When LiCu2Ni in P4/mmm is calculated with DFT (r2SCAN), the volume of the unit cell (Z = 1) is 44.46 Å³ and the volume per atom is 11.11 Å³. We ran DFT (PBE) on InSn in P4/mmm and found that its volume of the unit cell is 55.55 Å³ and its number of atoms in the cell is 2. When Lu2In3P5 in R3m is calculated with r2SCAN+rVV10, the volume of the unit cell (hexagonal axes) is 714.6 Å³ and the number of formula units Z is 3. When CoGa4 in I4/mmm is calculated with DFT (r2SCAN), the volume of the unit cell is 166.8 Å³, the number of formula units Z is 2 and the volume per atom is 16.68 Å³.